Calculations on AlCuGe2P4 (space group I-4, #82) with DFT (r2SCAN) yield a unit cell volume (Z = 2) of 310.6 Å³. With DFT (r2SCAN), we obtain for Nb8Na5O16 (space group P-3m1, #164) a volume of the conventional unit cell (29 atoms) of 357.0 Å³. With MACE-MPA-0 (machine-learned potential), we obtain for cubic perovskite caesium cadmium chloride a volume of the unit cell (Z = 1) of 152.6 Å³. Calculations on HfAl2BaO6 (space group R32, #155) with r²SCAN+rVV10 yield a volume of the conventional unit cell (hexagonal axes, Z = 3) of 321.5 Å³. Calculations on Ra2OAtF (space group C2/m, #12) with r²SCAN+rVV10 yield a volume of the conventional unit cell of 631.4 Å³, a number of atoms in the cell of 20 and a volume per atom of 31.57 Å³. With DFT (PBEsol), we obtain for A-type yttria (space group P-3m1, #164) a cell volume V of 66.60 Å³ and a number of atoms in the cell of 5. Calculations on Al4AgTi5 (space group P4/mmm, #123) with DFT (r2SCAN) yield a unit cell volume (10 atoms) of 162.5 Å³ and a volume per atom of 16.25 Å³. Calculations on FeCo2Al (space group P4/mmm) with DFT (PBEsol) yield a volume of the unit cell (Z = 1) of 44.45 Å³. With DFT (r2SCAN), we obtain for ScNbFe3Ni (space group R3m) a volume of the unit cell (hexagonal axes) of 247.9 Å³ and a number of atoms in the cell of 18. With Stillinger-Weber (force field), we obtain for Hg2Cd2SeTe3 (space group Amm2, #38) a conventional cell volume (16 atoms) of 516.6 Å³. With PET-MAD-S 1.6 (machine-learned potential), we obtain for AlAg4Ti (space group Cmmm, #65) a volume of the unit cell (Z = 2) of 199.1 Å³ and a volume per atom of 16.59 Å³. With r²SCAN+rVV10, we obtain for C12H14Cu3N16O6 (space group P-1, #2) a unit-cell volume of 529.9 Å³ and a number of formula units Z of 1.